DFT results

compound & space group & system & theory & result \\
\hline
ordered Hf0.75Zr0.25S2 & R-3m & substitutional Nb impurity at the Hf site, in the growth that favours it most & r²SCAN+rVV10 with HSE06 band edges & defect formation energy E^f for a mid-gap Fermi level 0.52 eV \\
Ir1 Nb2 Ti1 & P42/mmc & - & r²SCAN & ΔHf -0.56 eV/atom \\